1. Al2GeIr2 (space group P-3m1, no. 164): BEEF-vdW density of electronic states g(E) within roughly 0.2 eV on either side of the Fermi level 0.414 states/eV per atom
2. Ni2SnSb (space group P-6m2): AM05 density of electronic states g(E) within roughly 0.2 eV on either side of the Fermi level 0.484 states/eV per atom, mean carrier speed at the Fermi energy 6.631 10⁵ m/s
3. tetragonal dichromium boride, -1% uniaxial deformation along [001]: hybrid DFT (HSE06) density of electronic states g(E) within roughly 0.2 eV on either side of the Fermi level 0.371 states/eV per atom, energy relative to the unstrained structure 1.196 meV atom⁻¹, uniaxial stress σ (positive in tension) -4.610 GPa
4. Ru3Sc2Si3Ti (space group Amm2, no. 38): DFT (r2SCAN) density of electronic states g(E) within roughly 0.2 eV on either side of the Fermi level 0.331 states/eV per atom